Simulation summary

Calculations on Mn4MoRu (F-43m, cubic) with r2SCAN yield a unscreened plasma energy of free electrons of 1.88 eV, a lowest plasmon of 9.80 eV, a sunlight absorbed by an opaque piece of 39 %, a daylight through a 10 nm film of 13 % and a mean interband ε2 from 800 to 2500 nm of 51.
Calculations on NiSi64 (R-3m, rhombohedral) with r2SCAN yield an energy above hull of 28 meV/atom, a cohesive energy of 4.66 eV/atom and a density of 2.38 g/cm³.
With HSE06, we obtain for ordered In0.5Al0.5Sb (P-4m2, tetragonal) a calculated band gap of 1.27 eV.
Calculations on C14H12CuN6O2S2 (P-1, triclinic) with r2SCAN+rVV10 yield a nearest neighbours (N–H) of 1.02 Å, a nearest neighbours (C–H) of 1.08 Å, a nearest neighbours (C–N) of 1.18 Å, a nearest neighbours (C–O) of 1.26 Å, a nearest neighbours (C–S) of 1.63 Å and a nearest neighbours (Cu–N) of 1.94 Å.